DFT results

According to LDA, monoclinic YTaBr8 (P2) has a volume of the conventional unit cell of 297.8 Å³ and a number of formula units Z of 1. At the SevenNet-0 (machine-learned potential) level, monoclinic HfTiTa2N4 (P2/m) shows a cell volume of 85.65 Å³, a number of formula units Z of 1 and a volume per atom of 10.71 Å³. According to r²SCAN, trigonal Rb2Zr(AsO4)2 (P-3) has a unit cell volume (Z = 1) of 239.5 Å³. At the AM05 level, tetragonal Cu2AlBSe4 (I-4) shows a unit-cell volume (Z = 2) of 313.7 Å³ and a volume per atom of 19.61 Å³.